First-principles data

Calculations on PuS2O9 (#2) with DFT-r2SCAN yield an E(VB) − E(VB−1) in the spin channel of the valence-band maximum of 0.07 eV.
With r2SCAN+U+rVV10, we obtain for (NH4)2Co(H2P2O7)2·2H2O (P-1) an E(VB) − E(VB−1) in the spin channel of the valence-band maximum of 0.01 eV and a ΔE to VB top of opposite spin of 0.45 eV.
With DFT-r2SCAN, we obtain for Na2V3SeS6 (#38) an E(VB) − E(VB−1) in the spin channel of the valence-band maximum of 0.07 eV.
Calculations on Ba2Ag5CmS6 (#12) with DFT-r2SCAN yield an E(VB) − E(VB−1) in the spin channel of the valence-band maximum of 0.26 eV.
Calculations on MgNiNpO6 (C2/c) with r2SCAN+U yield an E(VB) − E(VB−1) in the spin channel of the valence-band maximum of 0.11 eV.
Calculations on Ba6NpO8 (#225) with DFT-r2SCAN yield an E(VB) − E(VB−1) in the spin channel of the valence-band maximum of 0.00 eV.
With r2SCAN+U, we obtain for Ba3MnPu2O9 (P-3m1) an E(VB) − E(VB−1) in the spin channel of the valence-band maximum of 0.00 eV.
With r2SCAN+U+rVV10, we obtain for manganese(II) fluorosulfate (#147) an E(VB) − E(VB−1) in the spin channel of the valence-band maximum of 0.03 eV.
Calculations on TlCuCoCl5 (#1) with r2SCAN+U+rVV10 yield an E(VB) − E(VB−1) in the spin channel of the valence-band maximum of 0.02 eV.
With r2SCAN+U, we obtain for TbNi(SO4)(OH)3 (#62) an E(VB) − E(VB−1) in the spin channel of the valence-band maximum of 0.00 eV.
Calculations on Rb2LaNpTe4 (#10) with r2SCAN+rVV10 yield an E(VB) − E(VB−1) in the spin channel of the valence-band maximum of 0.08 eV.
With DFT-r2SCAN, we obtain for ZrCuSiAs-type LaMnAsO (P4/nmm) an E(VB) − E(VB−1) in the spin channel of the valence-band maximum of 0.00 eV.
With DFT-r2SCAN, we obtain for Ba2CmO4 (Pbam) an E(VB) − E(VB−1) in the spin channel of the valence-band maximum of 0.00 eV.
With r2SCAN+U, we obtain for weberite-type Ba2U2O7 an E(VB) − E(VB−1) in the spin channel of the valence-band maximum of 0.00 eV and a ΔE to VB top of opposite spin of 0.11 eV.
With DFT-r2SCAN, we obtain for ScFe2Si2 (#57) an E(VB) − E(VB−1) in the spin channel of the valence-band maximum of 0.00 eV.
Calculations on NiFe2Ti3(PO4)6 (#1) with r2SCAN+U yield an E(VB) − E(VB−1) in the spin channel of the valence-band maximum of 0.45 eV and a ΔE to VB top of opposite spin of 0.89 eV.